Computed values

r2SCAN run on Al1 B4 Nb3 (Pmmm, No. 47) finished: ΔE_hull = 70 meV atom⁻¹, cohesive energy (E_coh) = 6.65 eV per atom, N(E_F) = 0.51 per eV per atom, bare Sommerfeld coefficient = 9.52 mJ/(mol K²), crystal density = 6.59 g/cm^3
r²SCAN, quasi-harmonic to first order, at constant pressure, with the electrons' part, if any run on Ge4 Si1 Te1 Y6 (Cmcm, No. 63) finished: heat capacity at constant pressure at 300 K (r2SCAN) = 295 J/(mol K)
r2SCAN run on Gd5 O12 Ru2 (C2/m, No. 12) finished: vibrational entropy at 50 K = 27 J/(mol K), vibrational entropy at 100 K = 101 J/(mol K), vibrational entropy at 200 K = 258 J/(mol K), vibrational entropy at 298 K = 395 J/(mol K), vibrational entropy at 600 K = 686 J/(mol K), vibrational entropy at 1000 K = 920 J/(mol K)
r2SCAN run on Li6Si2O7 (P-421m) finished: vibrational entropy at 50 K = 6 J/(mol K), vibrational entropy at 100 K = 36 J/(mol K), vibrational entropy at 200 K = 123 J/(mol K), vibrational entropy at 298 K = 210 J/(mol K), vibrational entropy at 600 K = 417 J/(mol K), vibrational entropy at 1000 K = 594 J/(mol K)
PBEsol+DMFT run on Hf2Mo2C3 (C2/m) finished: Sommerfeld constant = 7.406 mJ/(mol K²)
r2SCAN run on Cu7 Mn1 (Fm3̄m, No. 225) finished: ΔE_hull = 37 meV atom⁻¹, cohesive energy (E_coh) = 3.80 eV per atom, N(E_F) = 0.33 per eV per atom, bare Sommerfeld coefficient = 6.24 mJ/(mol K²), crystal density = 8.72 g/cm^3
r2SCAN run on Pr2SiO4Te (Pbcm) finished: vibrational entropy at 50 K = 18.4 J/(mol K), vibrational entropy at 100 K = 59.2 J/(mol K), vibrational entropy at 200 K = 131.2 J/(mol K), vibrational entropy at 298 K = 188.0 J/(mol K), vibrational entropy at 600 K = 307.2 J/(mol K), vibrational entropy at 1000 K = 403.2 J/(mol K)
r²SCAN+rVV10 run on Ca1 Cu2 K2 Se4 (C2/m, No. 12) finished: ΔE_hull = 70 meV atom⁻¹, cohesive energy (E_coh) = 3.62 eV per atom, N(E_F) = 0.68 per eV per atom, bare Sommerfeld coefficient = 14.49 mJ/(mol K²), crystal density = 4.19 g/cm^3
r2SCAN run on Au1 Bi2 Pd9 (P4/mmm, No. 123) finished: ΔE_hull = 5 meV atom⁻¹, cohesive energy (E_coh) = 3.94 eV per atom, N(E_F) = 0.53 per eV per atom, bare Sommerfeld coefficient = 15.0 mJ/(mol K²), crystal density = 13.08 g/cm^3, E_form (SOC) = -0.162 eV per atom
r2SCAN run on ScZr2Sn2 (P4/mbm) finished: ΔE_hull = 92 meV atom⁻¹, cohesive energy (E_coh) = 4.97 eV per atom, N(E_F) = 0.56 per eV per atom, bare Sommerfeld coefficient = 6.60 mJ/(mol K²), crystal density = 6.67 g/cm^3, E_form (SOC) = -0.587 eV per atom
r²SCAN+rVV10 run on Mg2 Se1 Te1 (P3m1, No. 156) finished: isochoric heat capacity C_V at T = 50 K = 33.2 J/(mol K), isochoric heat capacity C_V at T = 100 K = 60.8 J/(mol K), isochoric heat capacity C_V at T = 200 K = 85.6 J/(mol K), isochoric heat capacity C_V at T = 298 K = 92.8 J/(mol K), isochoric heat capacity C_V at T = 600 K = 98.0 J/(mol K), isochoric heat capacity C_V at T = 1000 K = 99.2 J/(mol K)
r²SCAN+rVV10 run on glassy SiBAlOx (Si:B:Al = 38:34:28) (remark: a learned potential made the glass; the cells have voids) finished: phonon contribution to the entropy at 300 K = 1.68 k_B per atom, zero-point energy (ZPE) = 109 meV atom⁻¹
PBEsol+DMFT run on C1 N2 Ta1 V2 (Cm, No. 8) finished: Sommerfeld constant = 11.556 mJ/(mol K²)
a learned potential, harmonic, on a structure that the potential relaxed and DFT didn't run on Al1 Ga1 O5 Ti1 (Amm2, No. 38) finished: upper-to-lower edge frequency ratio of the lowest phonon band gap (machine-learning potential, 1 if no gap) = 1.02, MLIP zero-point energy E_ZPE = 79.7 meV atom⁻¹, vibrational entropy at 298 K from a machine-learning potential = 119.2 J/(mol K)
r2SCAN run on MgGa8Al2 (Cmmm) finished: ΔE_hull = 131 meV atom⁻¹, cohesive energy (E_coh) = 2.79 eV per atom, N(E_F) = 0.38 per eV per atom, bare Sommerfeld coefficient = 9.8 mJ/(mol K²), crystal density = 5.26 g/cm^3
r2SCAN run on NiCu4Sn (Pmmn) finished: ΔE_hull = 107 meV atom⁻¹, cohesive energy (E_coh) = 3.88 eV per atom, N(E_F) = 0.43 per eV per atom, bare Sommerfeld coefficient = 6.06 mJ/(mol K²), crystal density = 9.29 g/cm^3, E_form (SOC) = 0.036 eV per atom
r2SCAN run on Ti2RuPt (P4/mmm) finished: ΔE_hull = 103 meV atom⁻¹, cohesive energy (E_coh) = 6.16 eV per atom, N(E_F) = 1.02 per eV per atom, bare Sommerfeld coefficient = 9.64 mJ/(mol K²), crystal density = 10.82 g/cm^3, E_form (SOC) = -0.816 eV per atom
r2SCAN run on Pd4 Sn6 Sr1 (I4̄2m, No. 121) finished: ΔE_hull = 80 meV atom⁻¹, cohesive energy (E_coh) = 3.90 eV per atom, N(E_F) = 0.45 per eV per atom, bare Sommerfeld coefficient = 11.8 mJ/(mol K²), crystal density = 8.08 g/cm^3, E_form (SOC) = -0.459 eV per atom
r²SCAN, harmonic run on Cs1 O6 Ta1 Te1 (P4₁22, No. 91), element: Cs finished: ω_upper/ω_lower of the lowest phonon gap (r2SCAN, 1 if none) = 1.03, vibrational zero-point energy at the r²SCAN level = 66.6 meV atom⁻¹, S_vib(298 K, r2SCAN) = 201.6 J/(mol K), average vibrational frequency of Cs (r2SCAN) = 54 cm⁻¹, mean force constant of Cs (r2SCAN) = 26 N/m, 1D u_rms(Cs) at 0 K (r2SCAN) = 0.0492 angstrom
r2SCAN run on La4NiRh2 (Fdd2) finished: ΔE_hull = 53 meV atom⁻¹, cohesive energy (E_coh) = 4.99 eV per atom, N(E_F) = 0.64 per eV per atom, bare Sommerfeld coefficient = 10.57 mJ/(mol K²), crystal density = 6.89 g/cm^3
PBEsol+DMFT run on Al4 C2 Mn1 Re3 Y2 (Fmmm, No. 69), constrained to the Y₂MnFe₃Al₄C₂ lattice finished: Sommerfeld constant = 24.26 mJ/(mol K²)
r2SCAN run on Ca3 Hg2 (P4/mbm, No. 127) finished: ΔE_hull = 0.0 meV atom⁻¹, cohesive energy (E_coh) = 1.95 eV per atom, N(E_F) = 0.72 per eV per atom, bare Sommerfeld coefficient = 8.55 mJ/(mol K²), crystal density = 5.74 g/cm^3, E_form (SOC) = -0.571 eV per atom [experiment: formation enthalpy -239 kJ/mol (298 K, Knudsen effusion mass spectrometry)]
r²SCAN, harmonic run on Ga1 N2 Sc3 (P6₃/mmc, No. 194), element: Ga, at: M finished: ω_upper/ω_lower of the lowest phonon gap (r2SCAN, 1 if none) = 1.06, vibrational zero-point energy at the r²SCAN level = 57.5 meV atom⁻¹, S_vib(298 K, r2SCAN) = 129.0 J/(mol K), r2SCAN minimum phonon frequency at M (imaginary modes shown as negative) = 34 cm⁻¹, average vibrational frequency of Ga (r2SCAN) = 110 cm⁻¹, mean force constant of Ga (r2SCAN) = 63 N/m
r2SCAN run on Ca2 Ni5 Zn5 (Pmmm, No. 47) finished: ΔE_hull = 18 meV atom⁻¹, cohesive energy (E_coh) = 3.16 eV per atom, N(E_F) = 0.45 per eV per atom, bare Sommerfeld coefficient = 12.7 mJ/(mol K²), crystal density = 6.51 g/cm^3
r2SCAN run on In9 Sr11 Zn4 (Cmmm, No. 65) finished: ΔE_hull = 49 meV atom⁻¹, cohesive energy (E_coh) = 2.40 eV per atom, N(E_F) = 0.48 per eV per atom, bare Sommerfeld coefficient = 27.4 mJ/(mol K²), crystal density = 5.08 g/cm^3
r2SCAN run on Ca8CuIn2 (C2/m) finished: ΔE_hull = 46 meV atom⁻¹, cohesive energy (E_coh) = 2.56 eV per atom, N(E_F) = 0.70 per eV per atom, bare Sommerfeld coefficient = 18.3 mJ/(mol K²), crystal density = 2.87 g/cm^3
PBEsol+DMFT run on Cu1 Hf1 Ru2 (P4/mmm, No. 123), 12 GPa finished: Sommerfeld constant = 13.184 mJ/(mol K²)
r2SCAN run on Nb7Ru6B8 (P6/m) finished: vibrational entropy at 50 K = 13 J/(mol K), vibrational entropy at 100 K = 86 J/(mol K), vibrational entropy at 200 K = 265 J/(mol K), vibrational entropy at 298 K = 414 J/(mol K), vibrational entropy at 600 K = 735 J/(mol K), vibrational entropy at 1000 K = 991 J/(mol K)
r2SCAN run on Li3Mn2TiSe6 (C2/m) finished: ΔE_hull = 13 meV atom⁻¹, cohesive energy (E_coh) = 3.75 eV per atom, N(E_F) = 0.33 per eV per atom, bare Sommerfeld coefficient = 9.4 mJ/(mol K²), crystal density = 4.69 g/cm^3
r2SCAN run on P1 Pd5 Sn1 (P4/mmm, No. 123) finished: ΔE_hull = 0.0 meV atom⁻¹, cohesive energy (E_coh) = 4.43 eV per atom, N(E_F) = 0.44 per eV per atom, bare Sommerfeld coefficient = 7.35 mJ/(mol K²), crystal density = 10.37 g/cm^3, E_form (SOC) = -0.547 eV per atom
r2SCAN run on In1 Ni1 Pr1 (P6̄2m, No. 189) finished: vibrational entropy at 50 K = 19.2 J/(mol K), vibrational entropy at 100 K = 54.0 J/(mol K), vibrational entropy at 200 K = 100.2 J/(mol K), vibrational entropy at 298 K = 129.0 J/(mol K), vibrational entropy at 600 K = 180.6 J/(mol K), vibrational entropy at 1000 K = 218.7 J/(mol K)
r²SCAN+rVV10 run on Br3 C1 I2 Sc4 (C2/m, No. 12) finished: ΔE_hull = 16 meV atom⁻¹, cohesive energy (E_coh) = 4.64 eV per atom, N(E_F) = 0.44 per eV per atom, bare Sommerfeld coefficient = 10.5 mJ/(mol K²), crystal density = 4.68 g/cm^3, E_form (SOC) = -1.442 eV per atom